{"formula": "La2Ir3Ge", "sg": "R-3m", "xc": "r²SCAN", "imaginary part of the interband dielectric function at 3 eV": 15, "imaginary part of the interband dielectric function at 5 eV": 9.7}
{"formula": "SrAu10Ge2", "sg": "Fmmm", "xc": "r²SCAN", "imaginary part of the interband dielectric function at 0.5 eV": 94, "imaginary part of the interband dielectric function at 0.75 eV": 73, "imaginary part of the interband dielectric function at 1 eV": 48, "imaginary part of the interband dielectric function at 1.25 eV": 40, "imaginary part of the interband dielectric function at 1.5 eV": 28, "imaginary part of the interband dielectric function at 2 eV": 17}
{"formula": "orthorhombic Cu₃Au₈Al₂", "sg": "Cmmm", "xc": "r²SCAN", "imaginary part of the interband dielectric function at 0.5 eV": 104, "imaginary part of the interband dielectric function at 0.75 eV": 46, "imaginary part of the interband dielectric function at 1 eV": 33, "imaginary part of the interband dielectric function at 1.25 eV": 18, "imaginary part of the interband dielectric function at 1.5 eV": 9.7, "imaginary part of the interband dielectric function at 2 eV": 5.3}
{"formula": "tetragonal SrPdIn₂Sn", "sg": "I4mm", "xc": "r²SCAN", "imaginary part of the interband dielectric function at 3 eV": 11, "imaginary part of the interband dielectric function at 5 eV": 5.0}
{"formula": "orthorhombic CrFeB₃", "sg": "Cmcm", "xc": "r²SCAN", "imaginary part of the interband dielectric function at 0.5 eV": 45, "imaginary part of the interband dielectric function at 0.75 eV": 42, "imaginary part of the interband dielectric function at 1 eV": 36, "imaginary part of the interband dielectric function at 1.25 eV": 31, "imaginary part of the interband dielectric function at 1.5 eV": 27, "imaginary part of the interband dielectric function at 2 eV": 23}
{"formula": "trigonal Mg₂Pd₃Cu", "sg": "P3̄m1", "xc": "r²SCAN", "imaginary part of the interband dielectric function at 3 eV": 8.4, "imaginary part of the interband dielectric function at 5 eV": 5.1}
{"formula": "Ca3Ga2Si2", "sg": "C2/m", "xc": "r²SCAN", "imaginary part of the interband dielectric function at 3 eV": 14, "imaginary part of the interband dielectric function at 5 eV": 7.1}
{"formula": "orthorhombic ZrIrGe", "sg": "Pnma", "xc": "r²SCAN", "imaginary part of the interband dielectric function at 0.5 eV": 22, "imaginary part of the interband dielectric function at 0.75 eV": 13, "imaginary part of the interband dielectric function at 1 eV": 14, "imaginary part of the interband dielectric function at 1.25 eV": 26, "imaginary part of the interband dielectric function at 1.5 eV": 25, "imaginary part of the interband dielectric function at 2 eV": 21}